{"compound": "MgNi", "space_group": "P63/mmc, #194", "method": "DFT (r2SCAN)", "optical absorption per unit volume of a small spherical particle in water between 400 and 700 nm [μm²/μm³]": 21, "optical absorption per unit volume of a small spherical particle in water between 700 and 1350 nm [μm²/μm³]": 4.7}
{"compound": "antiperovskite Fe3RhN", "method": "DFT (r2SCAN)", "optical absorption per unit volume of a small spherical particle in water between 400 and 700 nm [μm²/μm³]": 12, "optical absorption per unit volume of a small spherical particle in water between 700 and 1350 nm [μm²/μm³]": 6.1}
{"compound": "Ce2YRu2", "space_group": "C2/c", "method": "DFT (r2SCAN)", "optical absorption per unit volume of a small spherical particle in water between 400 and 700 nm [μm²/μm³]": 11, "optical absorption per unit volume of a small spherical particle in water between 700 and 1350 nm [μm²/μm³]": 4.6}
{"compound": "MgNi2Sn", "space_group": "P63/mmc, #194", "method": "DFT (r2SCAN)", "optical absorption per unit volume of a small spherical particle in water between 400 and 700 nm [μm²/μm³]": 15, "optical absorption per unit volume of a small spherical particle in water between 700 and 1350 nm [μm²/μm³]": 11}